At the HISS level, rhombohedral MnPtF₆ (manganese platinum fluoride) (space group R3̄, no. 148) shows a unit-cell volume (hexagonal axes, 24 atoms) of 343.6 Å³.